PET-OMAD-S+D3(BJ) (machine-learned potential) run on Nb2AsP (Pc) finished: unit cell volume = 126.5 Å³, number of formula units Z = 2, volume per atom = 15.81 Å³
GGA-PBEsol run on HgIn4Sb4Se (Cm, no. 8) finished: unit cell volume = 673.2 Å³, number of atoms in the cell = 20
HSE run on AuAsTe4 (C2/m) finished: volume of the unit cell (Z = 2) = 317.2 Å³, volume per atom = 26.43 Å³
r²SCAN run on KAuICl (Cm, no. 8) finished: unit cell volume (Z = 2) = 358.6 Å³, volume per atom = 44.82 Å³
SevenNet-0+D3(BJ) (machine-learned potential) run on LaYO2 (R-3m) finished: cell volume V (hexagonal axes) = 246.0 Å³, number of atoms in the cell = 12
vdW-DF3-opt2 run on Zn3HgS3Se (Pm, no. 6) finished: cell volume = 174.7 Å³, number of formula units Z = 1
GGA-PBEsol run on InAl2P2Sb (P3m1) finished: unit cell volume (6 atoms) = 148.8 Å³, volume per atom = 24.81 Å³
GGA-PBEsol run on CoPd3 (P4/mmm, no. 123) finished: unit cell volume = 55.38 Å³, number of formula units Z = 1
r²SCAN run on Zr3Mo5 (Im-3m) finished: volume of the unit cell = 282.6 Å³, number of atoms in the cell = 16
GGA-PBEsol run on AlGaSe3 (C2/m, no. 12) finished: volume of the unit cell = 449.7 Å³, number of formula units Z = 4
r²SCAN run on Cu2MnFeS4 (I-42m, no. 121) finished: conventional cell volume (Z = 4) = 593.9 Å³
SevenNet-0 (machine-learned potential) run on MgBi2SnO6 (Cm) finished: unit cell volume (Z = 2) = 285.4 Å³
PET-MAD-S 1.6 (machine-learned potential) run on KYS2 (R-3m) finished: cell volume (hexagonal axes) = 311.0 Å³, number of atoms in the cell = 12
r²SCAN run on K3Ta2Mo2O12 (P4mm, no. 99) finished: cell volume V (19 atoms) = 242.2 Å³
r2SCAN+rVV10 run on hafnium oxysulfide (P3m1, no. 156) finished: cell volume V (3 atoms) = 50.55 Å³, volume per atom = 16.85 Å³
PET-OMat-S (machine-learned potential) run on gamma-nickel finished: unit cell volume = 43.06 Å³, number of atoms in the cell = 4
SevenNet-l3i5 (machine-learned potential) run on Mn3Al (I4/mmm, no. 139) (remark: doubtful: it relaxed to a cell whose proportions differ from the given one's by over 8%) finished: unit-cell volume = 95.84 Å³, number of formula units Z = 2
r²SCAN run on diniobium nitride (Pnnm, no. 58) finished: unit-cell volume (Z = 2) = 80.76 Å³
HSE run on Ca2MnTc3O9 (Pnma, no. 62) finished: cell volume V (60 atoms) = 673.8 Å³
r2SCAN+D3(BJ) run on MgIn2S4 (P63mc) finished: unit cell volume (Z = 2) = 326.3 Å³
GGA-PBEsol run on ordered Hf0.75Zr0.25S2 (Pmm2, no. 25) finished: cell volume V = 237.0 Å³, number of atoms in the cell = 12
r²SCAN run on LaCu(SO4)2 (P-3m1, no. 164) finished: unit cell volume = 163.6 Å³, number of atoms in the cell = 12
r²SCAN run on Ca3HfZr2Sb6 (Cm) finished: cell volume = 687.3 Å³, number of atoms in the cell = 24, volume per atom = 28.64 Å³
GFN1-xTB (tight binding) run on In2GaN3 (Cc, no. 9) finished: cell volume = 376.1 Å³, number of atoms in the cell = 24